Compound  Space group  Theory  Result
Zn4In3Pd  P4/mmm  hybrid DFT (HSE06)  formation energy -0.10 eV per atom
Fe3Nb2Ge  P63/mmc  DFT (r2SCAN)  net magnetic moment 0.00 μB per atom